compound; space group; method; Re εr at 633 nm wavelength; imaginary part of the relative permittivity at 633 nm
Sc2Co2Si2C; C2/m, monoclinic; r²SCAN; 4.1; 15